{"compound": "β1-Cu3Al", "method": "PBEsol", "electronic DOS in a window of about ±0.2 eV centered on the Fermi energy [states/eV per atom]": 0.266, "average vF [10⁵ m/s]": 11.75}
{"compound": "rhombohedral Mn4 Nb1 Sc1", "space_group": "R3m, #160", "method": "r2SCAN", "average Bader volume per Sc atom [Å^3]": 11.1, "average Bader volume per Nb atom [Å^3]": 19.2, "average Bader volume per Mn atom [Å^3]": 15.9}
{"compound": "orthorhombic Ca1 S2", "space_group": "Immm, #71", "method": "LC-ωPBE", "compression modulus [GPa]": 50}
{"compound": "orthorhombic As1 Mg4 Si1", "space_group": "Cmmm, #65", "method": "r2SCAN", "formation energy [eV per atom]": -0.2}
{"compound": "tetragonal Bi2 Br1 O4 Tb1", "space_group": "P4/mmm, #123", "system": "vacant terbium site, in the growth that favours it most", "method": "r²SCAN with HSE06 band edges", "remark": "further charges may be stable", "energy of formation for net charge -3 with the electron chemical potential at the VBM [eV]": 8.31}
{"compound": "hexagonal Al2 Cu4 Hf1 Ti1", "space_group": "P-6m2, #187", "method": "PBEsol", "lowest optical phonon frequency at Γ (imaginary shown as negative) [cm-1]": 119.6, "ρph(300 K) in the ab plane [μΩ cm]": 28.51, "c-axis ρe-ph at 300 K [μΩ cm]": 23.32, "λep": 0.243, "electronic MFP λe (T = 300 K) [nm]": 7.634}
{"compound": "monoclinic AlNbO4", "space_group": "C2/m, #12", "method": "HSE06", "high-frequency relative permittivity": 3.65, "RI": 1.91, "birefringence": 0.077, "sub-gap reflectivity R": 0.098, "electronic polarizability volume [Å³ per formula unit]": 7.93}
{"compound": "Ca4NiO6", "space_group": "R-3c", "system": "interstitial H, in equilibrium with the phases into which the crystal would decompose", "method": "r²SCAN with HSE06 band edges", "formation energy (EF = Eg/2) [eV]": 0.69}
{"compound": "orthorhombic Ba4 Lu1 O8 Sb1", "space_group": "Cmmm, #65", "method": "r2SCAN", "unsigned quadrupole coupling constant (QCC) of Sb [MHz]": 9.51, "highest NQR transition frequency for Sb [MHz]": 2.57}
{"compound": "orthorhombic Cs1 Ni1 Pu2 S4", "space_group": "Cmcm, #63", "method": "r2SCAN", "formation energy [eV per atom]": -1.7}
{"compound": "orthorhombic Se1 Sn4 Te3", "space_group": "Cmmm, #65", "system": "hole-type charge carriers", "method": "HSE06 + spin-orbit coupling", "thermopower at 600 K for a doping level of 1e+18 cm⁻³ [μV/K]": 13, "thermopower at 600 K for a doping level of 1e+19 cm⁻³ [μV/K]": 68, "thermopower at 600 K for a doping level of 1e+20 cm⁻³ [μV/K]": 132}
{"compound": "orthorhombic Cu2 In1", "space_group": "Cmcm, #63", "experiment": "Cu2 In1 (η, P63/mmc): formation enthalpy -24 kJ/mol", "method": "MACE-MPA-0 (machine-learned potential)", "formation energy [eV per atom]": 0.0}
{"compound": "Ba5Mg", "space_group": "Cmmm", "method": "HSE06", "shear sound speed (polycrystalline) [km/s]": 1.312, "Debye temperature from elastic constants [K]": 112.2}
{"compound": "rhombohedral Ag1 Lu1 Se1 Te1", "space_group": "R-3m, #166", "method": "PBEsol", "computed smallest direct gap [eV]": 1.600}
{"compound": "orthorhombic Ge1 O8 Si2 Sn1", "space_group": "Immm, #71", "method": "PBEsol", "me* [m0]": 0.30}
{"compound": "alpha-Al2O3", "space_group": "R-3c", "system": "Ge on Al's site next to Mg on Al's site", "method": "r2SCAN", "remark": "some electrons of Ge_Al–Mg_Al(-3) may be the host's own", "Eb (positive if bound) for Ge(Al) (q = -2) + Mg(Al) (q = -1) → (Ge(Al)–Mg(Al)) (q = -3) [eV]": -0.64}